Simulation summary

Q: What does r2SCAN give for orthorhombic indium metal (Fmmm)?
A: The indium 5s occupation number per atom is 1.3, the normalized first moment of the occupied In 5s projected density of states about EF is -4.71 eV, the indium 5p occupation number per atom is 1.7 and the normalized first moment of the occupied In 5p projected density of states about EF is -3.39 eV.

Q: What does r2SCAN give for orthorhombic Sr2AgZn3 (Imm2)?
A: The silver 4d occupation number per atom is 9.9, the normalized first moment of the occupied Ag 4d projected density of states about EF is -5.03 eV, the zinc 3d occupation number per atom is 10 and the normalized first moment of the occupied Zn 3d projected density of states about EF is -7.37 eV.

Task: estimate the r2SCAN result for orthorhombic Ag6Zn5Ga (Cmmm).
Answer: gallium 4p occupation number per atom 3.1 and normalized first moment of the occupied Ga 4p projected density of states about EF -3.53 eV

Task: estimate the r2SCAN+U result for monoclinic Li3Ag3CuF8 (C2/m).
Answer: silver 4d occupation number per atom 9.9, occupied Ag 4d band center relative to the valence band maximum -1.51 eV, copper 3d occupation number per atom 9.1, occupied Cu 3d band center relative to the valence band maximum -3.49 eV, fluorine 2p occupation number per atom 5.7 and occupied F 2p band center relative to the valence band maximum -3.53 eV

Task: estimate the r2SCAN result for tetragonal Ho12Pt7In (I4/mcm).
Answer: holmium 5d occupation number per atom 2.0, normalized first moment of the occupied Ho 5d projected density of states about EF -2.41 eV, platinum 5d occupation number per atom 8.9, normalized first moment of the occupied Pt 5d projected density of states about EF -3.74 eV, indium 5s occupation number per atom 1.3 and normalized first moment of the occupied In 5s projected density of states about EF -5.58 eV

Q: What does r2SCAN give for orthorhombic Ca2ZnSi3 (Fmmm)?
A: The zinc 3d occupation number per atom is 9.9, the normalized first moment of the occupied Zn 3d projected density of states about EF is -8.28 eV, the silicon 3p occupation number per atom is 3.6 and the normalized first moment of the occupied Si 3p projected density of states about EF is -3.61 eV.

Task: estimate the r2SCAN result for cubic TiCoIrIn (F-43m).
Answer: indium 5s occupation number per atom 1.2, normalized first moment of the occupied In 5s projected density of states about EF -7.07 eV, indium 5p occupation number per atom 2.6 and normalized first moment of the occupied In 5p projected density of states about EF -3.70 eV

Q: What does r2SCAN+rVV10 give for orthorhombic KEu2Cd2Sb3 (Pnma)?
A: The potassium 3p occupation number per atom is 6.0, the normalized first moment of the occupied K 3p projected density of states about EF is -15.52 eV, the europium 5d occupation number per atom is 1.6, the europium 4f occupation number per atom is 6.9, the normalized first moment of the occupied Eu 4f projected density of states about EF is -0.35 eV and the cadmium 4d occupation number per atom is 10.

Task: estimate the r2SCAN result for Nd2Ti3O8Cl2 (Pbcn).
Answer: chlorine 3p occupation number per atom 5.4 and occupied Cl 3p band center relative to the valence band maximum -1.47 eV

Task: estimate the r2SCAN+rVV10 result for trigonal disilicon tritelluride (P-31m).
Answer: silicon 3p occupation number per atom 2.5, tellurium 5s occupation number per atom 1.8, normalized first moment of the occupied Te 5s projected density of states about EF -11.35 eV, tellurium 5p occupation number per atom 4.1 and normalized first moment of the occupied Te 5p projected density of states about EF -3.07 eV

Task: estimate the r2SCAN result for orthorhombic RbCaCdF6 (Imma).
Answer: rubidium 4p occupation number per atom 6.0, occupied Rb 4p band center relative to the valence band maximum -6.86 eV, cadmium 4d occupation number per atom 9.7, occupied Cd 4d band center relative to the valence band maximum -5.69 eV, fluorine 2p occupation number per atom 5.7 and occupied F 2p band center relative to the valence band maximum -1.49 eV

Task: estimate the r2SCAN result for orthorhombic Sc2IrSi (Amm2).
Answer: scandium 3d occupation number per atom 1.8, normalized first moment of the occupied Sc 3d projected density of states about EF -2.08 eV, iridium 5d occupation number per atom 8.1, normalized first moment of the occupied Ir 5d projected density of states about EF -3.05 eV, silicon 3p occupation number per atom 3.2 and normalized first moment of the occupied Si 3p projected density of states about EF -3.10 eV

Task: estimate the r2SCAN result for orthorhombic BaPd2Ga3 (Cmcm).
Answer: gallium 4p occupation number per atom 2.3 and normalized first moment of the occupied Ga 4p projected density of states about EF -3.05 eV

Q: What does r2SCAN+rVV10 give for triclinic C16H12O3 (P-1)?
A: The carbon 2p occupation number per atom is 2.7, the occupied C 2p band center relative to the valence band maximum is -4.97 eV, the hydrogen 1s occupation number per atom is 0.7, the occupied H 1s band center relative to the valence band maximum is -5.60 eV, the oxygen 2p occupation number per atom is 4.4 and the occupied O 2p band center relative to the valence band maximum is -4.23 eV.

Q: What does r2SCAN give for tetragonal Y4RuIr3 (I4/mmm)?
A: The yttrium 4d occupation number per atom is 2.1, the normalized first moment of the occupied Y 4d projected density of states about EF is -2.48 eV, the ruthenium 4d occupation number per atom is 7.5, the normalized first moment of the occupied Ru 4d projected density of states about EF is -1.55 eV, the iridium 5d occupation number per atom is 8.1 and the normalized first moment of the occupied Ir 5d projected density of states about EF is -2.42 eV.

Task: estimate the r2SCAN result for epsilon-NiIn.
Answer: nickel 3d occupation number per atom 8.9, normalized first moment of the occupied Ni 3d projected density of states about EF -1.79 eV, indium 5s occupation number per atom 1.2, normalized first moment of the occupied In 5s projected density of states about EF -5.71 eV, indium 5p occupation number per atom 2.1 and normalized first moment of the occupied In 5p projected density of states about EF -3.39 eV